Computed values

ZrTiV4 (space group No. 216) | GGA-PBEsol | unit cell volume: 363.6 Å³ | number of formula units Z: 4 | volume per atom: 15.15 Å³
WReTeSe3 (space group Pmn21) | r²SCAN+rVV10 | unit-cell volume (Z = 2): 262.4 Å³
K2HfS3 (space group No. 15) | r2SCAN meta-GGA | unit cell volume (48 atoms): 1204 Å³
SrCd4Sn2 (space group No. 65) | r2SCAN meta-GGA | cell volume (Z = 2): 368.1 Å³ | volume per atom: 26.29 Å³